Task: estimate the HSE06 result for HgBr₂ in P3̄m1.
Answer: calculated monolayer bandgap Eg 3.21 eV

Q: What does r2SCAN+rVV10 give for the PrOCl(001)/Cu₂ZnSnSe₄(100) interface?
A: The interface separation energy is 0.295 J/m², the shortest interatomic distance across the interface is 3.29 Å and the potential step due to the interface dipole is 0.498 eV.

Q: What does r2SCAN+rVV10 with HSE06 band edges give for Al_Zn in ZnTe in P6₃mc (2b position, fractional coordinates 1/3, 2/3, 0.75)?
A: The (+/−) CTL above the VBM is 2.07 eV and the (+/−) CTL below the CBM is 0.25 eV.

Q: What does r2SCAN+U give for KCeIn₂Br₆ in R3?
A: The dNN(Ce–Br) is 2.91 Å, the dNN(K–Br) is 3.22 Å and the dNN(In–Br) is 3.23 Å.

Task: estimate the PBEsol result for As_O (1-fold site) in tetragonal PbTiO₃ (1 out of 18).
Answer: substitutional energy 6.01 eV

Task: estimate the r2SCAN+U result for NaZnMoF₆ in P3̄1c.
Answer: V/N 13.4 Å3/atom

Task: estimate the r²SCAN result for TiIrAl₄ in Cmmm.
Answer: V/N 18.4 Å3/atom

Task: estimate the r2SCAN+rVV10 result for amorphous Hf57Al24Mg19 oxide (remark: a learned potential made the glass; this method failed its lab check; its conductivities tend to be low).
Answer: κAF(100 K) 0.380 W/mK, κAF(150 K) 0.552 W/mK, κAF(200 K) 0.687 W/mK, κAF(250 K) 0.788 W/mK, κAF(400 K) 0.954 W/mK and κAF(500 K) 1.01 W/mK